DFT results

formula	symmetry	case	theory	remark	result
HfSnS3	No. 14	-	r²SCAN	-	bulk modulus B0 37 GPa
LuYO3	No. 5	-	r²SCAN	-	electron–LO-phonon coupling constant αe 1.81; binding energy of the electron polaron 132 meV; electron polaron mass 0.70 m₀; Fröhlich polaron coupling constant for holes 5.82; average LO phonon energy 71 meV
BaCaZnIn	No. 216	-	r²SCAN	-	ε″ (interband, 3 eV) 5.2; ε″ (interband, 5 eV) 3.7
Hf3Ti3Ge2B	No. 189	-	r²SCAN	-	volume 16.5 Å3/atom
CsRb2CeI8	P2/m	-	r2SCAN+rVV10	-	absolute value of eQV_zz/h at the rubidium nucleus 6.20 MHz; max. NQR freq. (Rb) 3.26 MHz
TlCdIBr2	No. 11	-	r2SCAN+rVV10	-	energy offset between the first and second valence bands 0.16 eV
Ni2PtGe4	No. 166	-	r²SCAN	-	n(Ni 3d) per atom summed over filled states 8.9; occupied Ni 3d band center relative to the Fermi level -2.55 eV; n(Pt 5d) per atom summed over filled states 8.9; occupied Pt 5d band center relative to the Fermi level -4.05 eV; n(Ge 4s) per atom summed over filled states 1.5; occupied Ge 4s band center relative to the Fermi level -8.99 eV
SrSc5Al3	No. 193	-	r²SCAN	-	average Bader volume per Sc atom 15.0 Å³; average Bader volume per Sr atom 19.2 Å³; average Bader volume per Al atom 37.9 Å³
Fe4RuIr5	No. 123	-	r²SCAN	-	product of resistivity and electron mean free path along the least favourable axis 23.8 ×10⁻¹⁶ Ω m²
Pb5SnS5Se	No. 6	neutral selenium on the sulfur site (SeS) (site 5 of 5), 24-atom host supercell	LC-ωPBE	-	calculated largest energy gap near the Fermi level 4.200 eV; calculated occupied-unoccupied gap 4.200 eV
YZr2Ga6	No. 191	-	r²SCAN	-	optical reflectivity R at 450 nm 45 %; optical reflectivity R at 550 nm 50 %; optical reflectivity R at 633 nm 53 %; optical reflectivity R at 650 nm 53 %
Rb2FeIF6	No. 139	-	r2SCAN+U	-	E(VB) − E(VB−1) in the spin channel of the valence-band maximum 0.17 eV
NaSrAg2Te4	No. 107	-	r2SCAN+rVV10	-	main component Vzz of the EFG tensor at Na 0.39 ×10²¹ V/m²; ηQ(Na) 0.00; absolute value of eQV_zz/h at the sodium nucleus 0.991 MHz; max. NQR freq. (Na) 0.495 MHz; main component Vzz of the EFG tensor at Ag 3.48 ×10²¹ V/m²; ηQ(Ag) 0.67
ordered CrW0.5Mo0.5C2	No. 25	nickel substituting for chromium (NiCr) (site 2 of 2), 1 out of 8	SevenNet-l3i5 (machine-learned potential)	-	substitution energy 1.85 eV
BiGaTe	No. 62	-	G0W0@r2SCAN, with spin-orbit coupling where it matters, at 300 K	-	m*_DOS (electrons, G0W0) 0.37 m₀
ordered Mg0.8Zn0.2O	No. 71	-	PBEsol	-	directionally averaged hole effective mass (harmonic mean) 2.124 m₀; Hill-averaged shear modulus GH 112.3 GPa; Hill Young's modulus EH 274.9 GPa; Poisson's ratio νH in the Hill approximation 0.224; aggregate compressional wave velocity VP 8.590 km s⁻¹
BaMn2N2	No. 139	-	r²SCAN	-	bulk modulus B0 93 GPa
RbBaScSi3O9	No. 14	magnesium substituting for scandium (MgSc)	r2SCAN with HSE06 band edges	further charges may be stable	zero-phonon line for electron capture in charge state 0 4.51 eV; lattice reorganization energy λ (e⁻ capture, initial q = 0) 1.36 eV; mean phonon energy ħω for electron capture at q = 0 83 meV; Huang–Rhys factor (lower bound) for electron capture in the 0 charge state 16.4; classical electron capture barrier for charge state 0 1.82 eV; emission peak energy for radiative electron capture in charge state 0 3.15 eV
YCu2ScTe4	P2/m	-	r2SCAN+rVV10	-	elastic constant C46 9.3 GPa
Ir2CoNiAl4	No. 123	gold substituting for nickel (AuNi), 1 out of 4	PBEsol+DMFT	-	largest paramagnetic-state d-shell local moment at long times 0.379 μ_B; largest instantaneous d-shell magnetic moment 1.372 μ_B
Mn3Cr2Si3O12	No. 230	-	r2SCAN+U	-	shortest Si–O bond length 1.64 Å; shortest Cr–O bond length 1.98 Å; shortest Mn–O bond length 2.28 Å
Y2C3N6	No. 12	-1.5% isotropic strain within the (001) plane	PET-OMAD-S (machine-learned potential)	without LO-TO splitting	highest-frequency Γ mode without LO–TO splitting 2098 cm-1
SrAg2Te2	C2/c	(001) surface, 6.8 Å film	LDA	doubtful: it includes the strain energy of another functional's geometry	surface energy 0.29 J/m^2
ScTiRh	P-62m	-	r²SCAN	doubtful	room-temperature resistivity 168.6 μΩ·cm
FeCoP	No. 189	-	r²SCAN	-	unscreened plasma energy of the conduction electrons 1.80 eV; minimum unscreened plasma energy over polarizations 1.43 eV; lowest volume plasmon energy Ep 23.84 eV; plasmonic FOM (−Re ε/Im ε) at 633 nm 0.01; percentage of solar radiation absorbed by an opaque slab 44 %; visible light transmittance of a 10 nm film 21 %
TbB2C2	No. 127	-	r²SCAN	-	ε″ (interband, 0.5 eV) 16; ε″ (interband, 0.75 eV) 15; ε″ (interband, 1 eV) 4.7; ε″ (interband, 1.25 eV) 2.3; ε″ (interband, 1.5 eV) 1.3; ε″ (interband, 2 eV) 5.3
LaPt2Cu	No. 166	-	r²SCAN	-	bulk modulus B0 150 GPa
NiPtBi	P-3m1	-	r2SCAN+SOC	-	total spin magnetisation (μ₀M_spin) 0.07 T
La3CF5	No. 15	-	r2SCAN shifted to the HSE06 gap	-	absorption threshold for vertical transitions at α = 1 μm⁻¹ 3.21 eV; calculated optical absorption onset relative to Eg 0.07 eV; absorption threshold for vertical transitions at α = 10 μm⁻¹ 3.32 eV; 589 nm absorption coefficient due to k-conserving transitions 0.00 per μm; η_max of an ideal 0.5 μm thick solar cell (direct transitions only) 2.7 %
orthorhombic ScAlN2(110) [wurtzite (10-10)] covered by L12 HfIr3(110)	-	-	r2SCAN+rVV10	this method failed a lab check: work of separation	work of interfacial separation 3.13 J/m^2
monoclinic MgWO4(110) covered by cubic In2O3(110)	-	-	r2SCAN+rVV10	-	work of interfacial separation 2.10 J/m^2; shortest nearest-neighbor distance across the interface 1.96 Å; interfacial dipole energy -0.88 eV
WNi3Pt4	No. 139	-	r²SCAN	-	ħω_p 3.11 eV; root mean square (RMS) electron velocity on the Fermi surface 2.28 ×10⁵ m/s; resistivity–mean free path product (ρλ) 13.5 ×10⁻¹⁶ Ω m²; minimum unscreened plasma frequency 2.58 eV; maximum plasma energy ħω_p 3.34 eV; best-axis ρλ 11.6 ×10⁻¹⁶ Ω m²